First-principles data

With r2SCAN+rVV10, we obtain for Zr2BBr2 in R-3m a density of 5.56 g/cm³, an energy above competing phases of -63 meV/atom, a cohesive energy of 5.57 eV/atom and a states at Fermi level of 0.24 per eV per atom.
With HSE06 hybrid DFT, we obtain for CaNiH3BP2O10 in C2/c a calculated least direct gap of 6.35 eV.
Calculations on LiTiV2O6 in P1 with r2SCAN+U yield a magnetisation of 0.35 T.
Calculations on Sn replacing Ga in digallium tritelluride (Ga2Te3) in Cc (site 4a at 0.03 0.25 0.5) with r2SCAN+rVV10 with HSE06 band edges yield a zero phonon line (hole capture at charge 0) of 0.76 eV, a relaxation energy (hole capture at charge 0) of 0.26 eV, a mean phonon energy (hole capture at charge 0) of 14 meV, a lower bound on the Huang Rhys factor (hole capture at charge 0) of 18.9, a classical barrier to nonradiative capture (hole capture at charge 0) of 0.24 eV and an emission peak if radiative (hole capture at charge 0) of 0.50 eV.
Calculations on C11H10BrN3O in P-1 with r2SCAN+rVV10 yield an elastic constant (C24) of -2.0 GPa, an elastic constant (C25) of 1.4 GPa, an elastic constant (C26) of -1.2 GPa, an elastic constant (C34) of -2.6 GPa, an elastic constant (C35) of 5.1 GPa and an elastic constant (C36) of -1.9 GPa.
Calculations on ZnNiCoF6 in P-31c with r2SCAN+U yield a mean electron effective mass of 9.60 electron masses.
With r2SCAN+rVV10, we obtain for lizardite-1T (Mg3Si2O5(OH)4) (at 300 K) a lattice thermal conductivity (c) of 3.6 W/(m K). Measurements on Mg3Si2O5(OH)4 (P31m) find a thermal conductivity of 2.33 W/(m K) (lizardite, 298 K).
With HSE06+D3, we obtain for Cd4ZnSe5 in Cmc2_1 a bulk modulus in HSE06 of 59 GPa, a shear modulus in HSE06 of 17 GPa, a Young's modulus in HSE06 of 47 GPa, a mean sound speed of 1.947 km/s and a shear modulus of the softest plane and direction of 14.4 GPa.